Calculated properties

Calculations on FeNbO4 (iron(III) niobate) [#12] with r2SCAN+U yield a density ρ of 4.60 g/cm^3 and an energy relative to competing phases of -17 meV per atom.
Calculations on Ca2Zr3O8 [#12] (evaluated at temperature T = 600 K) with r²SCAN yield a lattice thermal conductivity (k_L) of 3.2 W/(m·K), a k_L (no isotope scattering) of 3.2 W/(m·K), a lattice thermal conductivity κ_L for 100 nm grains of 2.6 W/(m·K), a phonon thermal diffusivity of 1.2 mm²/s, a constant-volume heat capacity of 2.71 MJ/(m³ K) and a heat-capacity-weighted relative anharmonic linewidth (% of phonon frequency) of 4.6.